DFT results

r2SCAN+rVV10 predicts that rhombohedral NaYSe2 in #166 (remark: without LO-TO splitting) has a highest-frequency Γ mode without LO–TO splitting of 224 cm^-1.
PET-OMat-S (machine-learned potential) predicts that TaWV2C4 in C2/m (remark: without LO-TO splitting) has a highest-frequency Γ mode without LO–TO splitting of 694 cm^-1.
r2SCAN+rVV10 predicts that LiTlHPO3 in C2 (remark: without LO-TO splitting) has a highest-frequency Γ mode without LO–TO splitting of 2349 cm^-1.
SevenNet-l3i5 (machine-learned potential) gives rhombohedral La2CoCrO6 in #148 (remark: without LO-TO splitting) a highest-frequency Γ mode without LO–TO splitting of 502 cm^-1.
rev-vdW-DF2 gives Li2GeSe3 in Imm2 (remark: without LO-TO splitting) a highest-frequency Γ mode without LO–TO splitting of 368 cm^-1.
PET-OMat-S (machine-learned potential) gives MgZn3Zr4Rh4 in I4mm (remark: without LO-TO splitting) a highest-frequency Γ mode without LO–TO splitting of 291 cm^-1.
GFN1-xTB (tight binding) gives tetragonal B5N4As in #82 (remark: without LO-TO splitting) a highest-frequency Γ mode without LO–TO splitting of 1030 cm^-1.
r2SCAN+U gives orthorhombic perovskite ScVO3 (remark: without LO-TO splitting) a highest-frequency Γ mode without LO–TO splitting of 685 cm^-1.